Computed values

LiMnSb (space group P4/nmm) / r2SCAN+rVV10 / formation energy -0.50 eV atom⁻¹
VP2O7 (space group P21/c) / r2SCAN+U / energy above the hull (EAH) 0.0 meV/atom / mass density 2.93 g/cm3
BaAg2SnSe2S2 (space group C2), T/K = 300 / r2SCAN+rVV10 / lattice thermal conductivity κL 0.58 W/m·K / κ_lat without phonon-isotope scattering 0.59 W/m·K / lattice thermal conductivity at a crystallite size of 100 nm 0.50 W/m·K / phonon thermal diffusivity Dph 0.39 mm²/s / CV/V 1.50 MJ/(m³ K) / anharmonic linewidth/frequency (heat-capacity-weighted, %) 6.3
Cu2CdSiTe2S2 (space group C2) / DFT (r2SCAN) / silicon electric field gradient (Vzz) -0.27 ×10²¹ V/m² / EFG asymmetry parameter η at the Si site 0.76 / tellurium electric field gradient (Vzz) 38.9 ×10²¹ V/m² / EFG asymmetry parameter η at the Te site 0.25 / sulfur electric field gradient (Vzz) 9.39 ×10²¹ V/m² / EFG asymmetry parameter η at the S site 0.35
RhSnTe (space group P21/c) / r2SCAN + SOC (remark: The undoped crystal's own electrons and holes change the coefficient by 10 μV/K or more up to 10¹⁸ per cm³ at 300 K, up to 10¹⁹ at 600 K and up to 10²⁰ at 900 K, and the second set's often at heavier doping and lower temperature too. Those values hang on the gap, and on giving electrons and holes the same relaxation time. r2SCAN usually makes a gap too narrow. HSE06 gives these bands a gap of 0.49 eV) / Seebeck coefficient S (undoped, DOS scattering, 300 K) 89 uV/K / Seebeck coefficient S (undoped, DOS scattering, 600 K) 38 uV/K / Seebeck coefficient S (undoped, DOS scattering, 900 K) 26 uV/K
Fe3Ni4Al (space group I4/mmm) / r2SCAN+DMFT at 600 K with a fixed double counting / minimum of the magnetic-ion character at the VBM and at the CBM (DMFT, 0 if gapless or if the gap is set by a wide band) 0.00 %
Ca4CuIn (space group C2/c) / DFT (r2SCAN) / Re(ε) at 633 nm -11 / imaginary relative permittivity (2nk) at 633 nm 11
MgZrRh2 (space group P4/mmm) / DFT (r2SCAN) / intraband plasma frequency 3.31 eV / Fermi velocity vF (rms) 6.72 ×10⁵ m/s / product of electrical resistivity ρ and carrier mean free path λ 31.3 ×10⁻¹⁶ Ω m² / lowest plasma frequency ωp 3.15 eV / maximum plasma frequency 3.39 eV / resistivity scaling figure of merit ρλ for the best axis 31.0 ×10⁻¹⁶ Ω m²